{"compound": "Ir₂AgZn₃", "space_group": "Cmmm, No. 65", "method": "DFT (r2SCAN)", "electron occupation of the 5d subshell per iridium atom": 8.6, "Ir 5d-band center vs. E_F (occupied states) [eV]": -2.46, "electron occupation of the 4d subshell per silver atom": 9.8, "Ag 4d-band center vs. E_F (occupied states) [eV]": -5.57, "electron occupation of the 3d subshell per zinc atom": 10, "Zn 3d-band center vs. E_F (occupied states) [eV]": -7.28}
{"compound": "C18H22CuN4O8", "space_group": "P-1", "method": "r2SCAN+rVV10", "electron occupation of the 2p subshell per nitrogen atom": 3.3, "occupied N 2p band center relative to the valence band maximum [eV]": -6.21, "electron occupation of the 1s subshell per hydrogen atom": 0.6, "occupied H 1s band center relative to the valence band maximum [eV]": -5.86, "electron occupation of the 3d subshell per copper atom": 9.3, "occupied Cu 3d band center relative to the valence band maximum [eV]": -2.25}
{"compound": "Co₂In₂Ga", "space_group": "Immm, No. 71", "method": "DFT (r2SCAN)", "electron occupation of the 3d subshell per cobalt atom": 7.9, "Co 3d-band center vs. E_F (occupied states) [eV]": -2.15, "electron occupation of the 5s subshell per indium atom": 1.1, "In 5s-band center vs. E_F (occupied states) [eV]": -5.63, "electron occupation of the 5p subshell per indium atom": 2.1, "In 5p-band center vs. E_F (occupied states) [eV]": -3.77}
{"compound": "Ca₁₀(AsO₄)₆(CO₃)", "space_group": "P1, No. 1", "method": "DFT (r2SCAN)", "electron occupation of the 2p subshell per carbon atom": 1.4, "occupied C 2p band center relative to the valence band maximum [eV]": -5.86, "electron occupation of the 4s subshell per arsenic atom": 0.5, "occupied As 4s band center relative to the valence band maximum [eV]": -8.02, "electron occupation of the 4p subshell per arsenic atom": 1.2, "occupied As 4p band center relative to the valence band maximum [eV]": -4.56}
{"compound": "La₆CoRh₂Pt", "space_group": "R3, No. 146", "method": "DFT (r2SCAN)", "electron occupation of the 5d subshell per lanthanum atom": 2.1, "La 5d-band center vs. E_F (occupied states) [eV]": -2.01, "electron occupation of the 4f subshell per lanthanum atom": 0.2, "La 4f-band center vs. E_F (occupied states) [eV]": -1.96, "electron occupation of the 3d subshell per cobalt atom": 8.0, "Co 3d-band center vs. E_F (occupied states) [eV]": -1.53}
{"compound": "MnPdPt₄As", "space_group": "P4/mmm, No. 123", "method": "DFT (r2SCAN)", "electron occupation of the 4s subshell per arsenic atom": 1.6, "As 4s-band center vs. E_F (occupied states) [eV]": -12.65, "electron occupation of the 4p subshell per arsenic atom": 3.4, "As 4p-band center vs. E_F (occupied states) [eV]": -5.72}
{"compound": "CoSbSe", "space_group": "Pmn2₁, No. 31", "method": "DFT (r2SCAN)", "electron occupation of the 4p subshell per selenium atom": 4.5, "Se 4p-band center vs. E_F (occupied states) [eV]": -4.27}
{"compound": "GdOS", "space_group": "Cmce", "method": "DFT (r2SCAN)", "electron occupation of the 3p subshell per sulfur atom": 4.3, "occupied S 3p band center relative to the valence band maximum [eV]": -3.73}